Computed values

Task: estimate the DFT-r2SCAN result for the (111) surface of NiB [Cmcm] (remark: on (111), nearest to B and Ni).
Answer: activation barrier E$_{a}$ for dissociative adsorption of NH$_{3}$(g) calculated with the r2SCAN functional 0.18 eV, r2SCAN NH$_{3}$* dissociation barrier 1.08 eV and TS energy for NH$_{3}$ bond scission calculated with the r2SCAN meta-GGA 0.18 eV